Sr5Au2O8 (I4/mmm, no. 139) by r2SCANh => unit cell volume (30 atoms) 448.2 Å³, volume per atom 14.94 Å³
Sc4N2Se3 (C2/m, no. 12) by DFT (r2SCAN) => volume of the unit cell 343.3 Å³, number of formula units Z 2
SrAu2PdGe (Imm2) by DFT (r2SCAN) => unit-cell volume 210.7 Å³, number of formula units Z 2, volume per atom 21.07 Å³
K2TeCl4Br2 (I4/mmm, no. 139) by vdW-DF-cx => cell volume V 556.8 Å³, number of formula units Z 2
Zr4O7Te (Pmm2, no. 25) by MACE-MPA-0 (machine-learned potential) (remark: doubtful: it relaxed to a cell whose proportions differ from the given one's by over 8%) => cell volume 187.8 Å³, number of formula units Z 1, volume per atom 15.65 Å³
Cr4Al3 (I4/mmm, no. 139) by DFT (r2SCAN) => volume of the unit cell (14 atoms) 204.7 Å³
BiSn4PTe4 (R3m) by DFT (r2SCAN) => volume of the unit cell (hexagonal axes, Z = 3) 923.4 Å³
Sc3Se3S (Cm, no. 8) by r2SCAN+rVV10 => cell volume 607.9 Å³, number of atoms in the cell 28, volume per atom 21.71 Å³
Ga3AlAs2N2 (Pm, no. 6) by PET-OMAD-S (machine-learned potential) => unit cell volume (8 atoms) 129.2 Å³, volume per atom 16.16 Å³
Li2SiO3 (Cmc2_1, no. 36) by MACE-MPA-0 (machine-learned potential) => volume of the unit cell 245.8 Å³, number of atoms in the cell 24
ZrWGe2 (Pmmn, no. 59) by DFT (PBEsol) => conventional cell volume 133.1 Å³, number of atoms in the cell 8
La2VNiO6 (R-3, no. 148) by DFT (r2SCAN) (remark: not the ground state) => cell volume (hexagonal axes, 30 atoms) 353.7 Å³
Co2NiAl2 (I4mm, no. 107) by DFT (PBEsol) => cell volume V 112.0 Å³, number of atoms in the cell 10, volume per atom 11.20 Å³
trigonal Cs3Sb2Cl9 (P-3m1, no. 164) by r2SCAN+rVV10 => conventional cell volume 449.5 Å³, number of formula units Z 1
Ni2CuAl2 (P3m1, no. 156) by DFT (PBEsol) => volume of the unit cell (Z = 1) 64.99 Å³
Pb4Se3Te (Cmmm, no. 65) by GFN1-xTB (tight binding) => cell volume V 432.0 Å³, number of formula units Z 2
AlCr5S8 (F-43m, no. 216) by DFT (r2SCAN) => conventional cell volume 1017 Å³, number of formula units Z 4, volume per atom 18.16 Å³
CdTiCl6 (R-3m) by rev-vdW-DF2 => cell volume V (hexagonal axes, 24 atoms) 752.9 Å³
Ca3Zn2Sb4 (C2/m, no. 12) by r2SCAN+rVV10 => unit cell volume (18 atoms) 479.5 Å³
LaUAs2 (P4/mmm, no. 123) by DFT (PBEsol) => volume of the conventional unit cell 102.2 Å³, number of formula units Z 1, volume per atom 25.55 Å³
NbSTe (R3m, no. 160) by rVV10 => cell volume (hexagonal axes) 216.5 Å³, number of atoms in the cell 9
SrRu2O6 (P63/mcm) by DFT (r2SCAN) => unit-cell volume 247.2 Å³, number of atoms in the cell 18
LiBH4 (Pnma, no. 62) by DFT (r2SCAN) => conventional cell volume 205.9 Å³, number of atoms in the cell 24
In2BiSbS4 (C2/m, no. 12) by DFT (PBEsol) => cell volume (Z = 2) 388.0 Å³
Ca4Cu2SO5 (C2/m, no. 12) by DFT (r2SCAN) => cell volume V (Z = 2) 361.1 Å³
ScMg2CSb (P4/mmm, no. 123) by LAK => unit cell volume (5 atoms) 89.35 Å³
Ti3NbAl2 (P-3m1) by DFT (PBE) => conventional cell volume 100.3 Å³, number of atoms in the cell 6
PbCuI3 (R3m) by r2SCAN+rVV10 => cell volume V (hexagonal axes) 535.3 Å³, number of formula units Z 3, volume per atom 35.69 Å³
TiTa2C2 (Immm, no. 71) by optB88-vdW => cell volume (Z = 2) 128.3 Å³
PdNiGeSi (Pmm2, no. 25) by SevenNet-0 (machine-learned potential) => unit-cell volume (Z = 1) 55.33 Å³
NaYPt (F-43m) by DFT (PBE) => volume of the conventional unit cell (Z = 4) 306.2 Å³
NbWMo4 (Cmm2, no. 35) by DFT (PBEsol) => volume of the unit cell (12 atoms) 188.5 Å³